Computed values

compound & space group & theory & result \\
\hline
LaPdPtGe2 & I-4m2 & hybrid DFT (HSE06) & unit cell volume 194.1 Å³; number of formula units Z 2 \\
RhPd5 & P4/mmm & SevenNet-0 (machine-learned potential) & volume of the conventional unit cell 91.49 Å³; number of atoms in the cell 6 \\
GeSn7 & P-43m & DFT (r2SCAN) & cell volume (8 atoms) 269.4 Å³ \\
H2CdSnO4 & Pm & MACE-MPA-0 (machine-learned potential) & cell volume V 84.77 Å³; number of atoms in the cell 8; volume per atom 10.60 Å³ \\
Ca4As2S & I4/mmm & hybrid DFT (HSE06) & conventional cell volume (Z = 2) 397.7 Å³ \\
Tl2CO3 & C2/m & r2SCAN+rVV10 & conventional cell volume 409.7 Å³; number of atoms in the cell 24 \\
Y2Hf3N6 & C2/m & DFT (r2SCAN) & volume of the conventional unit cell 303.4 Å³; number of formula units Z 2; volume per atom 13.79 Å³ \\
rock-salt InN & Fm-3m & AM05 & unit cell volume (8 atoms) 100.1 Å³ \\
InLiO & P4222 & DFT (PBE) & unit-cell volume 207.5 Å³; number of formula units Z 4 \\
ZrTiSn3Se10 & Cm & r2SCAN+D3(BJ) & conventional cell volume 764.4 Å³; number of formula units Z 2 \\
K4Ra2SnAs4 & Cmc21 & r2SCAN+rVV10 & unit cell volume 1579 Å³; number of atoms in the cell 44; volume per atom 35.88 Å³ \\
C4H12F4O2Se2Sn2 & P-1 & HSE06+D3 & conventional cell volume 319.0 Å³; number of atoms in the cell 26 \\
TaMoN2 & P-6m2 & DFT (r2SCAN) & cell volume (Z = 1) 41.80 Å³ \\
Pb3Sn2SeTe4 & I4mm & DFT (r2SCAN) & cell volume V (Z = 2) 660.9 Å³ \\
V2CrMo3Mn6 & I4mm & MACE-MPA-0 (machine-learned potential) & cell volume 303.5 Å³; number of formula units Z 2 \\
CaCuAlSi2 & I-4m2 & DFT (r2SCAN) & volume of the conventional unit cell (10 atoms) 173.1 Å³; volume per atom 17.31 Å³ \\
Pd8Ga & I4/mmm & PET-MAD-S 1.6 (machine-learned potential) & unit cell volume 265.7 Å³; number of formula units Z 2 \\
rutile GeO2 & - & DFT (PBE) & unit cell volume 58.62 Å³; number of formula units Z 2 \\
MnFe3 & Pm-3n & MEAM (force field) & cell volume 97.20 Å³; number of atoms in the cell 8; volume per atom 12.15 Å³ \\
MnCuCoAl & F-43m & DFT-LDA & unit-cell volume (16 atoms) 181.3 Å³ \\
La3(SeO3)4F & P63mc & DFT (r2SCAN) & cell volume (40 atoms) 732.0 Å³; volume per atom 18.30 Å³ \\
VGaS2 & R-3m & DFT (PBEsol) & unit cell volume (hexagonal axes) 204.5 Å³; number of atoms in the cell 12; volume per atom 17.04 Å³ \\
NbMoS4 & Cm & optB88-vdW & unit-cell volume 228.0 Å³; number of atoms in the cell 12 \\
Nb3MoMn8 & P1 & DFT (r2SCAN) & cell volume V (Z = 1) 172.3 Å³; volume per atom 14.36 Å³ \\